At the AM05 level, Ba₃NbSn₂O₉ in P3̄m1, #164 shows a unit-cell volume (Z = 1) of 221.7 Å³ and a volume per atom of 14.78 Å³.
According to PBEsol, ThIr in Cmcm has a unit-cell volume (Z = 4) of 181.7 Å³.
According to r2SCAN, theta-Al2O3 in C2/m has a unit-cell volume of 187.3 Å³ and a number of atoms in the cell of 20.
At the r2SCAN+rVV10 level, PbPt₂O₄ in P1̄, #2 shows a unit-cell volume (14 atoms) of 183.0 Å³ and a volume per atom of 13.07 Å³.
According to r2SCAN, ScTi₂NbN₄ in Cmmm, #65 has a unit-cell volume (Z = 2) of 163.5 Å³ and a volume per atom of 10.22 Å³.
At the r2SCAN+U level, KFeB₄O₆F₃ in P2₁/c, #14 shows a unit-cell volume of 613.8 Å³ and a number of atoms in the cell of 60.
According to BEEF-vdW, SiSn in P3m1, #156 has a unit-cell volume of 225.3 Å³, a number of formula units Z of 4 and a volume per atom of 28.17 Å³.
According to LDA, Pb₃C₂Ge in Imm2, #44 has a unit-cell volume of 247.1 Å³ and a number of atoms in the cell of 12.
At the MACE-MPA-0 (machine-learned potential) level, MgAu₄P₂ in P4₂/mnm, #136 shows a unit-cell volume of 268.0 Å³ and a number of atoms in the cell of 14.
At the PBEsol level, Ba2NCl in R-3m shows a unit-cell volume (hexagonal axes, Z = 3) of 323.8 Å³ and a volume per atom of 26.98 Å³.
At the r2SCAN level, Al₃In₃Ga₂P₆As₂ in P1, #1 shows a unit-cell volume of 366.5 Å³, a number of formula units Z of 1 and a volume per atom of 22.91 Å³.
At the r2SCAN level, Ca₇Tl₃N₂ in Cmmm, #65 shows a unit-cell volume of 587.8 Å³ and a number of atoms in the cell of 24.
According to PBE, VFeN₂ in P4̄m2, #115 has a unit-cell volume (4 atoms) of 40.62 Å³.
At the GFN1-xTB (tight binding) level, 3R-NbS₂ in R3m, #160 (remark: doubtful: it relaxed to a cell whose proportions differ from the given one's by over 8%) shows a unit-cell volume (hexagonal axes) of 143.4 Å³, a number of formula units Z of 3 and a volume per atom of 15.93 Å³.
At the PBEsol level, MgSn₂O₅ in Cmcm, #63 shows a unit-cell volume of 417.3 Å³ and a number of atoms in the cell of 32.
According to PBEsol, SrCoZnP in P4/nmm has a unit-cell volume (8 atoms) of 153.6 Å³ and a volume per atom of 19.20 Å³.
According to PET-OMAD-S (machine-learned potential), Ta₅V₂ in I4/mmm, #139 has a unit-cell volume (Z = 2) of 229.3 Å³.
At the PBE level, ZrFeB in P4/nmm, #129 shows a unit-cell volume of 75.90 Å³ and a number of atoms in the cell of 6.
According to MACE-MPA-0+D3(BJ) (machine-learned potential), Sc₃Al₂N₅ in Immm, #71 has a unit-cell volume of 202.9 Å³ and a number of formula units Z of 2.
At the r2SCAN+U level, β-Cu2V2O7 in C2/c shows a unit-cell volume (Z = 4) of 587.4 Å³.
According to r2SCAN, FeBe₃ in P6₃/mmc, #194 has a unit-cell volume of 68.48 Å³ and a number of formula units Z of 2.
At the r2SCAN level, MgGa₈Al₂ in Cmmm, #65 shows a unit-cell volume of 401.7 Å³ and a number of atoms in the cell of 22.
At the PET-MAD-S 1.6 (machine-learned potential) level, Tl3NSe2S in Cm (remark: doubtful: it relaxed to a cell whose proportions differ from the given one's by over 8%) shows a unit-cell volume (Z = 2) of 359.6 Å³ and a volume per atom of 25.68 Å³.
According to r2SCAN, CdI2-type PdTe₂ has a unit-cell volume of 75.30 Å³ and a number of formula units Z of 1.